First-principles data

r²SCAN predicts that monoclinic Ba<sub>3</sub>Au<sub>4</sub>Al<sub>2</sub> [C2/m, no. 12] has a plasma frequency of 2.71 eV, a rms Fermi velocity of 4.01 ×10⁵ m/s, a resistivity times mean free path of 30.0 ×10⁻¹⁶ Ω m², a lowest plasma frequency of 1.94 eV, a highest plasma frequency of 3.24 eV and a resistivity times mean free path along best axis of 20.7 ×10⁻¹⁶ Ω m².

r²SCAN+rVV10 predicts that stannite Cu<sub>2</sub>BeSnS<sub>4</sub> has a net moment of 0.00 μB/atom.

r²SCAN gives tetragonal YIrSi<sub>3</sub> [I4mm, no. 107] a field gradient Vzz (Y) of 2.25 ×10²¹ V/m² and a field gradient's asymmetry (Y) of 0.00.

r²SCAN predicts that Ba3O2S [P-3m1] has an electron Frohlich coupling of 2.85, an electron polaron binding of 121 meV, an electron polaron mass of 0.96 m_e, a hole Frohlich coupling of 4.84 and a hole polaron binding of 212 meV.

r²SCAN gives La5Pd5Cu2 [C2/m] a bulk modulus of 75 GPa.

r²SCAN predicts that rhombohedral Li<sub>7</sub>NpO<sub>6</sub> [R3, no. 146] has a site moments (Np) of 1.82 μB.

r²SCAN predicts that CoNi5Pt2 [I4/mmm] has a sizes of spin moments (with spin-orbit coupling, Co) of 2.16 μB, a sizes of spin moments (with spin-orbit coupling, Ni) of 0.81 μB, a sizes of spin moments (with spin-orbit coupling, Pt) of 0.25 μB and a net spin moment (with spin-orbit coupling) of 6.24 μB per formula unit.

HSE gives tetragonal SrCaO<sub>2</sub> [P4/mmm, no. 123] a volume of 15.6 Å³/atom.